PdAu2Se (Cmcm) by r2SCAN → cell volume 296.2 Å³, number of atoms in the cell 16, volume per atom 18.51 Å³
P1 S2 Sc3 (Immm) by SevenNet-l3i5 (machine-learned potential) → cell volume 219.3 Å³, number of atoms in the cell 12, volume per atom 18.28 Å³
Ag5 In1 (P-62m) by HISS → cell volume (Z = 1) 109.6 Å³
BaSrZnAl (R3m) by r2SCAN → cell volume (hexagonal axes, Z = 3) 462.5 Å³, volume per atom 38.54 Å³
Tl3CeBr7 (Cm) by r2SCAN+rVV10 → cell volume (Z = 2) 763.4 Å³, volume per atom 34.70 Å³
B1 C3 N3 Sr2 (P2_1/m) by r2SCAN → cell volume (Z = 2) 292.9 Å³, volume per atom 16.27 Å³
Br1 H1 I1 Tm1 (R3m) by r2SCAN+rVV10 → cell volume (hexagonal axes) 279.7 Å³, number of atoms in the cell 12, volume per atom 23.31 Å³
K3Na(SO4)2 (P-3m1) by PBE → cell volume 216.2 Å³, number of atoms in the cell 14, volume per atom 15.44 Å³
O1 S1 Sn2 (P-4m2) by LDA → cell volume 82.72 Å³, number of formula units Z 1, volume per atom 20.68 Å³
Fe3 Ni3 O8 (Imm2) by r2SCAN+U → cell volume (28 atoms) 288.1 Å³, volume per atom 10.29 Å³
Al1 Hf1 Ni1 Pd1 (P6_3mc) by PBEsol → cell volume 122.7 Å³, number of formula units Z 2
tetragonal PtS by LDA → cell volume 72.23 Å³, number of atoms in the cell 4
Au2 Ba3 Cu2 (Immm) by PBE → cell volume 430.6 Å³, number of formula units Z 2, volume per atom 30.76 Å³
Ag2 Cd1 Se1 Si1 Te3 (Cm) by PBEsol (remark: doubtful: it relaxed to a cell whose proportions differ from the given one's by over 8%) → cell volume 464.7 Å³, number of formula units Z 2
Si4C3Ge (P-43m) by r2SCAN → cell volume 101.2 Å³, number of atoms in the cell 8, volume per atom 12.65 Å³
As3 In6 N1 P2 (P3m1) by PBEsol → cell volume (12 atoms) 300.0 Å³, volume per atom 25.00 Å³
Ca1 Ga1 Ge1 O6 Y1 (Pc) by r2SCAN+rVV10 → cell volume 212.2 Å³, number of formula units Z 2
Al1 Ni1 Sn1 (I4mm) by SevenNet-0 (machine-learned potential) → cell volume 104.4 Å³, number of formula units Z 2
Ge1 K2 Mg1 S1 Se3 (Cm) by r2SCAN → cell volume (Z = 2) 422.6 Å³, volume per atom 26.42 Å³
Cs1 Hg2 Li2 Rb1 Se4 (Cmm2) by vdW-DF3-opt2 → cell volume 579.9 Å³, number of formula units Z 2
Lu3ScIn2F14 (Imm2) by PBEsol → cell volume (Z = 2) 629.2 Å³
CoMn (Pm-3m) by PBEsol → cell volume 22.17 Å³, number of atoms in the cell 2
Ga1 Sn1 (P6_3/mmc) by PBE → cell volume 100.1 Å³, number of atoms in the cell 4
Mo1 Pt1 Se4 (P-6m2) by rVV10 → cell volume 132.4 Å³, number of atoms in the cell 6, volume per atom 22.07 Å³